{"formula": "orthorhombic TaW3", "sg": "Cmmm, orthorhombic", "xc": "PET-MAD-S 1.6 (machine-learned potential)", "unit cell volume [Å³]": 131.1, "number of atoms in the cell": 8, "volume per atom [Å³]": 16.39}
{"formula": "cubic Rh3Co", "sg": "Pm-3m, cubic", "xc": "LDA", "remark": "doubtful", "unit cell volume [Å³]": 49.89, "number of atoms in the cell": 4}
{"formula": "spinel CdIn2S4", "xc": "optB86b-vdW", "volume of the conventional unit cell [Å³]": 1304, "number of formula units Z": 8}
{"formula": "monoclinic RbKPb2S3", "sg": "Cm, monoclinic", "xc": "PET-MAD-S 1.6+D3(BJ) (machine-learned potential)", "unit cell volume [Å³]": 439.1, "number of atoms in the cell": 14}
{"formula": "Zr4C3N", "sg": "Pm-3m", "xc": "PBEsol", "conventional cell volume (Z = 1) [Å³]": 99.95}
{"formula": "orthorhombic Ba3SrO4", "sg": "Cmmm, orthorhombic", "xc": "PBEsol", "conventional cell volume [Å³]": 315.4, "number of formula units Z": 2, "volume per atom [Å³]": 19.71}
{"formula": "monoclinic Tl3Ba2NpTe6", "sg": "C2/m, monoclinic", "xc": "r²SCAN+rVV10", "cell volume V [Å³]": 918.2, "number of formula units Z": 2}
{"formula": "tetragonal CaY2Pt3", "sg": "P4/mmm, tetragonal", "xc": "r2SCAN", "volume of the conventional unit cell [Å³]": 127.3, "number of formula units Z": 1, "volume per atom [Å³]": 21.22}
{"formula": "orthorhombic Al5P2Sb3", "sg": "Imm2, orthorhombic", "xc": "PBEsol", "volume of the conventional unit cell [Å³]": 505.8, "number of formula units Z": 2}
{"formula": "trigonal In2PAs", "sg": "P3m1, trigonal", "xc": "PBEsol", "unit-cell volume [Å³]": 107.1, "number of atoms in the cell": 4, "volume per atom [Å³]": 26.77}
{"formula": "SeO2", "sg": "P212121", "xc": "PBEsol", "unit-cell volume [Å³]": 178.0, "number of formula units Z": 4}
{"formula": "orthorhombic Na2ZnF4", "sg": "Pbam, orthorhombic", "xc": "r2SCAN", "unit cell volume [Å³]": 167.0, "number of atoms in the cell": 14}
{"formula": "tetragonal CuBe2CoO4", "sg": "I-4, tetragonal", "xc": "r²SCAN+U", "volume of the conventional unit cell [Å³]": 141.6, "number of formula units Z": 2}
{"formula": "Sn7S5SeTe", "sg": "R3m", "xc": "MACE-MPA-0 (machine-learned potential)", "unit cell volume (hexagonal axes, 42 atoms) [Å³]": 1114}
{"formula": "rhombohedral InTe", "sg": "R3m, rhombohedral", "xc": "HSE06+D3", "unit cell volume (hexagonal axes) [Å³]": 406.8, "number of formula units Z": 6, "volume per atom [Å³]": 33.90}
{"formula": "trigonal CdSn2SSe2", "sg": "P3m1, trigonal", "xc": "PBEsol", "volume of the unit cell (Z = 1) [Å³]": 144.8}